DFT results

Calculations on Ca3Ni3Ga8 (space group Immm) with r²SCAN yield a color coordinate L* of 78, a CIE 1976 a* coordinate of 0.00, a color parameter b* of 4 and a CIELAB chroma C* of 4. Calculations on MgRhAs (space group P-62m) with r²SCAN yield a color coordinate L* of 71, a CIE 1976 a* coordinate of 7, a color parameter b* of 4 and a CIELAB chroma C* of 9. With r²SCAN, we obtain for Sr$_{2}$Ga$_{2}$Sn$_{3}$ (space group Cmcm, No. 63) a color coordinate L* of 79, a CIE 1976 a* coordinate of 0.00, a color parameter b* of 2 and a CIELAB chroma C* of 2. With r²SCAN, we obtain for Sr$_{5}$Ni$_{2}$Zn$_{5}$ (space group C2/m, No. 12) a color coordinate L* of 81, a CIE 1976 a* coordinate of 0.00, a color parameter b* of 1 and a CIELAB chroma C* of 1. Calculations on LaPd$_{2}$Ag (space group Pmmn, No. 59) with r²SCAN yield a color coordinate L* of 72, a CIE 1976 a* coordinate of 0.00, a color parameter b* of 1 and a CIELAB chroma C* of 1. Calculations on Ba2NiGa7 (space group P-4m2) with r²SCAN yield a color coordinate L* of 80, a CIE 1976 a* coordinate of 2, a color parameter b* of 2 and a CIELAB chroma C* of 3. With r²SCAN, we obtain for TaPt$_{8}$ (space group I4/mmm, No. 139) a color coordinate L* of 82, a CIE 1976 a* coordinate of 3, a color parameter b* of -2 and a CIELAB chroma C* of 3. Calculations on Y$_{2}$Au$_{4}$Ga$_{3}$Ge (space group P-4m2, No. 115) with r²SCAN yield a color coordinate L* of 79, a CIE 1976 a* coordinate of 2, a color parameter b* of 6 and a CIELAB chroma C* of 7.